Computed values

Calculations on a substitutional lithium impurity at the zinc site in rhombohedral AlZnAsSe (No. 160) (in the growth that favours it most) with r²SCAN with HSE06 band edges (remark: further charges may be stable) yield a defect formation energy ΔH_D,q (q = 0, E_F = E_V) of 1.03 eV and a defect formation energy ΔH_D,q (q = -1, E_F = E_V) of 1.55 eV. With r²SCAN+rVV10, we obtain for rhombohedral scandium indium selenide (ScInSe2) (No. 160) a heat of formation of -1.4 eV/atom. With DFT (r2SCAN), we obtain for rhombohedral intermetallic HfTi2MnCo8 (No. 160) a calculated band-gap energy (incl. SOC) of 0.00 eV. With DFT (r2SCAN), we obtain for hexagonal intermetallic YPd2Ga3 (No. 191) a real part of the dielectric constant at a wavelength of 633 nm of -3.2 and an imaginary part of the relative permittivity at 633 nm of 17. With DFT (r2SCAN), we obtain for YScIn (P63/mmc) a σ_abs/V for a small spherical nanoparticle in water at λ = 400–700 nm of 19 μm²/μm³ and a σ_abs/V for a small spherical nanoparticle in water at λ = 700–1350 nm of 5.2 μm²/μm³. Calculations on MgHgSn2P4 (I-4) with LAK yield a direction-averaged hole mass m_h (harmonic mean) of 0.307 m_e. Calculations on trigonal intermetallic Zr2Ni4ZnAl (10-10) (No. 164) (10.5 Å film) with HISS (remark: doubtful: it includes the strain energy of another functional's geometry) yield a surface energy per unit area of 2.4 J m-2. Calculations on C15 Co2Nb (No. 227) with MN15-L yield a near-Fermi-level density of states (DOS, window half-width ≈ 0.4 eV) of 1.443 states/eV per atom. With DFT (r2SCAN), we obtain for Ti2Fe2Ir2AlGa (P-4m2) a G_H of 136.4 GPa, a Young's modulus E in the Hill approximation of 342.3 GPa, an elastic constant C11 of 419.2 GPa, an elastic constant C12 of 129.5 GPa and an elastic constant C13 of 149.8 GPa. With DFT (r2SCAN), we obtain for tetragonal V2Nb2GeSi (No. 99) a real part of the dielectric constant at a wavelength of 633 nm of 5.4 and an imaginary part of the relative permittivity at 633 nm of 26. Calculations on BaIn2 (P63/mmc) with DFT (r2SCAN) yield an In–In nearest-neighbor distance of 3.11 Å and a NN Ba–In separation of 3.47 Å. With DFT (r2SCAN), we obtain for Rb5AlMo4O16 (P1) a 2p orbital population per O atom (occupied states) of 4.8 and an occupied O 2p band center relative to the valence band maximum of -2.19 eV. With DFT (r2SCAN), we obtain for tetragonal yttrium nickel rhodium boride (YNiRh2B) (No. 123) a real part of the dielectric constant at a wavelength of 633 nm of 4.7 and an imaginary part of the relative permittivity at 633 nm of 37. Calculations on monoclinic strontium pyrovanadate (No. 12) with DFT (r2SCAN) yield a m_e* of 4.20 m_e. Calculations on rhombohedral As2Sb2S3 (No. 166) with DFT (LDA) yield a frequency of the lowest Γ-point optical mode (negative values denote imaginary frequencies) of 34.90 cm-1. With r²SCAN+rVV10, we obtain for orthorhombic tellurium dioxide (No. 19) a net magnetization of 0.0 Bohr magnetons per atom.